First-principles data

compound & symmetry & functional & result \\
\hline
CaNiC(101) & P4$_2$/mmc, No. 131 & DFT-r2SCAN & work function φ 3.49 eV \\
Li2Tl2STe2Se & C2 & HSEsol & theoretical E$_g$ 1.55 eV \\